Calculated properties

tetragonal Ba2TiSi2O8 [P4bm], Al_Ti by r2SCAN with HSE06 band edges (remark: further charges may be stable) => (2+/0) CTL above the VBM 1.20 eV, (2+/0) CTL below the CBM 4.65 eV, (0/-) CTL above the VBM 2.34 eV, (0/-) CTL below the CBM 3.51 eV